Computed values

DFT (PBEsol) predicts that OsZrCa₃O₇ (I4mm) has a unit cell volume (24 atoms) of 313.1 Å³ and a volume per atom of 13.05 Å³. PET-OMat-S+D3(BJ) (machine-learned potential) predicts that GeSi3C4 (P3m1) has a unit cell volume of 85.33 Å³ and a number of atoms in the cell of 8. HSE06 hybrid DFT predicts that SnNi₆Ta (P4/mmm) has a unit cell volume (8 atoms) of 97.89 Å³. DFT (PBEsol) gives Cu₂YGeP (I4mm) a unit cell volume of 156.4 Å³ and a number of atoms in the cell of 10. PET-OMAD-S (machine-learned potential) gives Ga₂Ag₇Au₂ (C2/m) a unit cell volume of 370.5 Å³, a number of atoms in the cell of 22 and a volume per atom of 16.84 Å³. MACE-MPA-0 (machine-learned potential) predicts that Cd₄MgO₅ (R3̄m) has a unit cell volume (hexagonal axes, 30 atoms) of 383.9 Å³ and a volume per atom of 12.80 Å³. revPBE+D3 predicts that InS (indium(II) sulfide) (I4/mcm) has a unit cell volume (16 atoms) of 419.8 Å³. SevenNet-l3i5 (machine-learned potential) gives Ta₂LuYO₈ (P2) a unit cell volume (12 atoms) of 151.8 Å³ and a volume per atom of 12.65 Å³. r2SCAN+SOC gives BiIn₂LaTe₄ (P2/m) a unit cell volume (8 atoms) of 284.2 Å³. r2SCAN+rVV10 gives Mo₄N₃ (Imm2) a unit cell volume of 151.2 Å³ and a number of formula units Z of 2. BEEF-vdW predicts that Co₆BSn₂ (Fm3̄m) has a unit cell volume of 436.0 Å³, a number of atoms in the cell of 36 and a volume per atom of 12.11 Å³. r2SCAN meta-GGA predicts that stannite Cu2CdSiTe4 (I-42m) has a unit cell volume of 448.2 Å³ and a number of formula units Z of 2. DFT (PBEsol) gives Ti4IrPd3 (P4/mmm) a unit cell volume (8 atoms) of 121.1 Å³. DFT (PBEsol) predicts that GaZnHf₄C₂ (P6̄m2) has a unit cell volume (Z = 1) of 127.5 Å³. r2SCAN+rVV10 gives ScCuRb₂Cl₆ (Fm3̄m) a unit cell volume (Z = 4) of 987.2 Å³. r2SCAN+U predicts that PtFeKO₄ (P1̄) has a unit cell volume of 203.4 Å³ and a number of atoms in the cell of 14. revTPSS gives NbMo3B5 (Cmcm) a unit cell volume of 354.2 Å³ and a number of atoms in the cell of 36. SevenNet-0 (machine-learned potential) gives TmZnSn2 (P4/nmm) a unit cell volume of 185.4 Å³ and a number of formula units Z of 2. PET-OMAD-S (machine-learned potential) gives AlGa₂InP₄ (P4̄2m) a unit cell volume of 171.6 Å³ and a number of formula units Z of 1. MACE-MPA-0 (machine-learned potential) predicts that SnSi₃C₂Ge₂ (P3m1) has a unit cell volume (8 atoms) of 127.7 Å³ and a volume per atom of 15.96 Å³. DFT (PBEsol) gives V2CoC (R3m) a unit cell volume (hexagonal axes, Z = 3) of 125.7 Å³ and a volume per atom of 10.47 Å³. r2SCAN meta-GGA gives Cu₂ZnSnS₄ (copper zinc tin sulphide) (C2) a unit cell volume of 317.1 Å³, a number of formula units Z of 2 and a volume per atom of 19.82 Å³. r2SCAN meta-GGA predicts that Al₂CuS₄ (Fd3̄m) has a unit cell volume of 970.5 Å³, a number of atoms in the cell of 56 and a volume per atom of 17.33 Å³. r2SCAN meta-GGA gives BaMgF₄ (barium magnesium tetrafluoride) (Cmcm) a unit cell volume (Z = 4) of 339.4 Å³.